Ta6Te2Se [Pmmn] was studied in r2SCAN+rVV10, where its net magnetic moment equals 0.00 μB per formula unit.
Within r2SCAN meta-GGA, Mg4Cd3Se2S5 [I-4m2] is found to have a magnetic moment of 0.00 μB/formula unit.
manganese zinc selenide (MnZnSe2) [P3m1] was studied in DFT-LDA (remark: other calculations of this phase find no net moment), where its total spin moment equals 5.0 μB/formula unit.
Within r2SCAN meta-GGA, SrW5Ge3 [Cmcm] is found to have a total spin moment of 0.00 μB per formula unit.